Simulation summary

[DFT (r2SCAN)] TbGa3 [P63/mmc]: states at the Fermi level per eV per atom of its element (Tb 5d) = 0.37, states at the Fermi level per eV per atom of its element (Ga 4s) = 0.030, states at the Fermi level per eV per atom of its element (Ga 4p) = 0.17
[r²SCAN+U] CoBaTeO₅ [C2/c, monoclinic] (remark: has imaginary modes; without LO-TO splitting): highest zone-center phonon = 773 cm-1
[r²SCAN+rVV10] Bi₃Au₃Sr [P6₃/m, hexagonal]: interband ε2 (0.5 eV) = 71, interband ε2 (0.75 eV) = 55, interband ε2 (1 eV) = 41, interband ε2 (1.25 eV) = 29, interband ε2 (1.5 eV) = 25, interband ε2 (2 eV) = 28
[r²SCAN+U] BaCuSi2O6 [I4/mmm], (001) surface: surface ionization energy = 3.91 eV
[r²SCAN+rVV10 with HSE06 band edges] HgCu₂SiTe₃Se [Cm, monoclinic], chromium atom occupying a copper lattice site (remark: further charges may be stable): zero phonon line (hole capture at charge 0) = 0.48 eV, relaxation energy (hole capture at charge 0) = 0.07 eV, emission peak if radiative (hole capture at charge 0) = 0.41 eV, emission width at 300 K (hole capture at charge 0) = 0.14 eV
[DFT (r2SCAN)] Zn₆P₅ [R3̄c, rhombohedral]: formation energy = -0.19 eV/atom
[DFT (r2SCAN)] HfY₂O₅ [P1̄, triclinic]: formation energy = -3.84 eV/atom
[DFT (r2SCAN)] InZnSr [P6₃/mmc, hexagonal]: interband ε2 (3 eV) = 9.2, interband ε2 (5 eV) = 4.0
[band alignment in G0W0 (on r²SCAN's bands)] ordered In₀.₅Ga₀.₅N [I4̄2d, tetragonal], (110)-oriented surface: surface ionisation energy by G0W0 = 6.46 eV, surface electron affinity by G0W0 at the most stable face = 4.93 eV
[DFT (r2SCAN)] SrGeIrO₆ [P3̄1c, trigonal]: rms displacement at 298 K (O, c) = 0.091 Å, rms displacement at 298 K (O, perpendicular to c) = 0.084 Å
[r²SCAN+rVV10] Bi₃Rh [Im3̄, cubic]: interband ε2 (3 eV) = 15, interband ε2 (5 eV) = 6.2
[r²SCAN+U] MnBi₂SbO₈ [Cmmm, orthorhombic]: mean Bader basin volume (Bi) = 14.6 Å³, mean Bader basin volume (Mn) = 9.1 Å³, mean Bader basin volume (Sb) = 9.4 Å³, mean Bader basin volume (O) = 13.7 Å³
[r²SCAN with HSE06 band edges] largely disordered Tc₃Zr/amorphous HfO₂, interfacial oxygen 7 nm⁻² (remark: a learned potential made the glass; doubtful): hole barrier = 3.696 eV
[DFT (r2SCAN)] AlIn₂N₃ [P3̄m1, trigonal], -2.4% (0001) biaxial strain, out-of-plane dimension fixed: mean distance to the nearest neighbour = 2.167 Å, shortest distance from In to its first shell of neighbours = 2.250 Å, longest distance from In to its first shell of neighbours = 2.279 Å
[r²SCAN + SOC] ordered AuSe₀.₅S₀.₅ [Cm, monoclinic] (remark: The undoped crystal's own electrons and holes change the coefficient by 10 μV/K or more up to 10¹⁸ per cm³ at 300 K, up to 10¹⁹ at 600 K and up to 10²⁰ at 900 K, and the second set's often at heavier doping and lower temperature too. Those values, of which some even have their sign reversed, hang on the gap, and on giving electrons and holes the same relaxation time. r2SCAN usually makes a gap too narrow. HSE06 gives these bands a gap of 0.55 eV): undoped conductivity over relaxation time (best conducting, 300 K) = 0.052 ×10¹⁸ per Ω m s, undoped conductivity over relaxation time (best conducting, 600 K) = 1.4 ×10¹⁸ per Ω m s, undoped conductivity over relaxation time (best conducting, 900 K) = 5.1 ×10¹⁸ per Ω m s, undoped conductivity over relaxation time (second, 300 K) = 0.042 ×10¹⁸ per Ω m s, undoped conductivity over relaxation time (second, 600 K) = 1.2 ×10¹⁸ per Ω m s, undoped conductivity over relaxation time (second, 900 K) = 4.5 ×10¹⁸ per Ω m s
[DFT (r2SCAN)] Fe₄GdB [P6/mmm, hexagonal], (0001)-oriented surface, outermost layer GdFe₂, subsurface 3 Fe: work function = 3.91 eV
[r²SCAN+rVV10] IrTeSe [P3m1, trigonal], Ir-193 Moessbauer spectrometry: isomer shift against Ir metal (Ir) = -0.35 mm/s
[r²SCAN+rVV10] Rb3Tb3NpS8 [R-3m]: mean Bader basin volume (Rb) = 28.0 Å³, mean Bader basin volume (Tb) = 16.2 Å³, mean Bader basin volume (Np) = 19.1 Å³, mean Bader basin volume (S) = 33.3 Å³
[DFT (r2SCAN)] Ta₂TiC₂ [C2/c, monoclinic]: electrons per atom (filled shells, Ti 3d) = 2.8, band centre from the Fermi level (filled shells, Ti 3d) = -2.70 eV, electrons per atom (filled shells, Ta 5d) = 3.8, band centre from the Fermi level (filled shells, Ta 5d) = -3.38 eV, electrons per atom (filled shells, C 2p) = 3.3, band centre from the Fermi level (filled shells, C 2p) = -4.38 eV
[r²SCAN+rVV10] MoTaSi₂ [Pmm2, orthorhombic] (remark: without LO-TO splitting): highest zone-center phonon = 422 cm-1
[DFT (PBEsol)] Sn₄PbMgSe₅S [Pm, monoclinic]: density = 6.134 g/cm³, mean distance to the nearest neighbour = 2.821 Å, lattice constant a = 7.281 Å, lattice constant b = 4.155 Å, lattice constant c = 10.14 Å, β of the conventional cell = 91.06 °
[DFT (r2SCAN)] AlZnLa₃S₇ [P6₃, hexagonal]: electron mass (in the ab plane) = 0.91 m_e, electron mass (along c) = 3.1 m_e
[r²SCAN + SOC] minium (Pb₃O₄): undoped Seebeck coefficient with scattering by density of states (900 K) = -816 μV/K
[DFT (r2SCAN)] Nb₄SiC₃ [P6₃/mmc, hexagonal]: volume = 12.6 Å³/atom